First-principles data

r²SCAN+U run on MnSiO3 (space group R-3) finished: density = 4.57 g/cm³, energy above competing phases = 108 meV/atom; vs observed: MnSiO3 (P-1): density = 3.72 g/cm³ (298 K)
r²SCAN+rVV10 run on HgCa2O2Cl2 (space group C2/m) finished: density = 4.47 g/cm³, energy above competing phases = -26 meV/atom, cohesive energy = 4.28 eV/atom
DFT-r2SCAN run on KHCO2 (space group Cmcm) finished: density = 2.04 g/cm³, energy above competing phases = 96 meV/atom, cohesive energy = 4.67 eV/atom
r²SCAN+rVV10 run on SrSe7O15 (space group Pc) finished: density = 4.23 g/cm³, cohesive energy = 3.78 eV/atom
DFT-r2SCAN run on LaLi (space group Pm-3m) finished: density = 4.01 g/cm³, cohesive energy = 2.62 eV/atom, states at Fermi level = 1.31 per eV per atom
DFT-r2SCAN run on W2Ti2N3 (space group R-3m) finished: density = 11.34 g/cm³, cohesive energy = 6.85 eV/atom, states at Fermi level = 0.33 per eV per atom
rev-vdW-DF2 run on BiF3 (space group P6_3cm) finished: density = 8.36 g/cm³, energy above competing phases = 7 meV/atom; vs observed: BiF3 (cubic D03 type, Fm-3m): density = 8.73 g/cm³
DFT-r2SCAN run on Pb6SiO8 (space group F-43m) finished: density = 7.70 g/cm³, energy above competing phases = 20 meV/atom, cohesive energy = 4.56 eV/atom
DFT-r2SCAN run on Zn11Ni6Lu2 (space group R-3m), no spin finished: density = 8.93 g/cm³, cohesive energy = 3.08 eV/atom, states at Fermi level = 0.546 per eV per atom
DFT-r2SCAN run on Y4AsP2 (space group I-42d) finished: density = 5.20 g/cm³, energy above competing phases = 113 meV/atom, cohesive energy = 5.21 eV/atom, states at Fermi level = 0.86 per eV per atom
DFT-PBE run on BaI2O6 (space group C2/c) finished: density = 4.28 g/cm³, energy above competing phases = 45 meV/atom, cohesive energy = 3.59 eV/atom; vs observed: density = 5.23 g/cm³ (293 K)
r²SCAN+rVV10 run on Bi2PbSe4 (space group R-3m) finished: density = 7.70 g/cm³, energy above competing phases = 1 meV/atom, cohesive energy = 3.22 eV/atom
DFT-PBE run on clausthalite (PbSe) finished: density = 7.92 g/cm³, energy above competing phases = -321 meV/atom, cohesive energy = 3.35 eV/atom; vs observed: density = 8.1 g/cm³ (clausthalite, cubic, single crystal), cohesive energy = 523 kJ/mol (heats of formation)
DFT-r2SCAN run on Au4Mg2GdCa (space group P4/mmm) finished: density = 10.27 g/cm³, energy above competing phases = 30 meV/atom, cohesive energy = 3.62 eV/atom, states at Fermi level = 0.52 per eV per atom
DFT-r2SCAN run on Pd3CsS4 (space group P6/mmm) finished: density = 4.48 g/cm³, energy above competing phases = 85 meV/atom, cohesive energy = 3.70 eV/atom, states at Fermi level = 0.83 per eV per atom
DFT-PBE run on CrNdB2S (space group P3m1) finished: density = 6.25 g/cm³, states at Fermi level = 0.12 per eV per atom
r²SCAN+D4 run on MoO2(HPO4)·H2O (space group P21/m) finished: density = 2.90 g/cm³, energy above competing phases = -5 meV/atom
DFT-r2SCAN run on Al2Co3Si2 (space group Cmmm) finished: density = 5.74 g/cm³, cohesive energy = 4.83 eV/atom, states at Fermi level = 0.38 per eV per atom
r²SCAN+rVV10 run on Nb4SiTe4 (space group P4/mcc) finished: density = 5.66 g/cm³, energy above competing phases = 19 meV/atom, cohesive energy = 5.35 eV/atom, states at Fermi level = 0.17 per eV per atom
DFT-r2SCAN run on Na3Sb3O8 (space group P-3) finished: density = 4.32 g/cm³, energy above competing phases = 298 meV/atom, cohesive energy = 3.84 eV/atom
r²SCAN+rVV10 run on MnO2H (space group P2_1) finished: density = 3.99 g/cm³, energy above competing phases = 49 meV/atom, cohesive energy = 4.58 eV/atom; vs observed: MnO2H (manganite, P21/c): density = 4.33 g/cm³ (from specific gravity)
DFT-r2SCAN run on Rb4F7 (space group I23) finished: density = 3.64 g/cm³, energy above competing phases = 70 meV/atom, cohesive energy = 2.95 eV/atom
DFT-r2SCAN run on Ga3Ta5 (space group I4/mcm) finished: density = 13.94 g/cm³, energy above competing phases = 12 meV/atom, cohesive energy = 6.37 eV/atom, states at Fermi level = 0.54 per eV per atom
DFT-r2SCAN run on GeOsS (space group Pmn21) finished: density = 10.16 g/cm³, energy above competing phases = -34 meV/atom, cohesive energy = 5.30 eV/atom
DFT-r2SCAN run on Ga2Nb3HfC2 (space group P3m1) finished: density = 8.69 g/cm³, energy above competing phases = 10 meV/atom, cohesive energy = 6.49 eV/atom, states at Fermi level = 0.35 per eV per atom
DFT-r2SCAN run on KGaGe2Se6 (space group P1) finished: density = 4.30 g/cm³, energy above competing phases = -8 meV/atom, cohesive energy = 3.33 eV/atom
r²SCAN+rVV10 run on SnNaAs (space group P6_3mc) finished: density = 4.47 g/cm³, cohesive energy = 2.97 eV/atom
DFT-r2SCAN run on Pt3OsZr2Sc2 (space group Pn-3m) finished: density = 12.16 g/cm³, energy above competing phases = 130 meV/atom, cohesive energy = 6.56 eV/atom, states at Fermi level = 0.66 per eV per atom
DFT-PBEsol run on ordered Ba0.5Ca0.5B4O7 (space group Pm) finished: density = 3.98 g/cm³
DFT-r2SCAN run on Cd2Pt2Ca13 (space group Immm) finished: density = 3.29 g/cm³, cohesive energy = 2.74 eV/atom, states at Fermi level = 0.74 per eV per atom
rev-vdW-DF2 run on InGeTe3 (space group R-3) finished: density = 5.94 g/cm³, energy above competing phases = 11 meV/atom
DFT-r2SCAN run on Sn3AgZr5 (space group P6_3/mcm) finished: density = 7.81 g/cm³, energy above competing phases = 13 meV/atom, cohesive energy = 5.12 eV/atom, states at Fermi level = 0.69 per eV per atom